When Ba<sub>2</sub>Pd<sub>4</sub>InGe<sub>3</sub> in P-4m2 is calculated with r2SCAN, the DOS at the Fermi level is 0.66 per eV per atom.

When ZrCu<sub>4</sub>ZnAl<sub>2</sub> in R-3m is calculated with r2SCAN, the DOS at the Fermi level is 0.37 per eV per atom.

When FeTa<sub>2</sub>S<sub>5</sub> in Cmcm is calculated with r2SCAN+rVV10, the DOS at the Fermi level is 0.098 per eV per atom.

We ran r2SCAN on RbCoH3 in P63/mmc and found that its DOS at the Fermi level is 0.049 per eV per atom.